With r²SCAN, we obtain for In4 Li1 S8 Sc1 in R3m a mean Bader basin volume (Li) of 3.7 Å³, a mean Bader basin volume (Sc) of 10.2 Å³, a mean Bader basin volume (In) of 16.2 Å³ and a mean Bader basin volume (S) of 29.3 Å³.
Calculations on Cu1 O8 Se2 Sr1 in P-1 with r²SCAN+U yield a Curie Weiss temperature of 0.83 K.
With r²SCAN+U, we obtain for Mo2 O12 Y5 in C2 an energy above hull of 0.0 meV/atom and a density of 5.48 g/cm³.
With r²SCAN+U+rVV10, we obtain for Fe(NH3)2C2O4 in C2/c a shear modulus of 5.7 GPa, a Young's modulus of 16.0 GPa, a Poisson ratio of 0.39, a density of 1.93 g/cm³, a hydrostatic bulk modulus of 22.4 GPa and a universal anisotropy index of 3.9.